Calculated properties

Calculations on tetragonal BaCo₂As₂ in I4/mmm, #139 with DFT-r2SCAN yield a unit-cell volume (10 atoms) of 192.6 Å³.
Calculations on tetragonal HfTa₂W₃C₆ in P4/mmm, #123 with optPBE-vdW yield a unit cell volume (12 atoms) of 133.6 Å³ and a volume per atom of 11.13 Å³.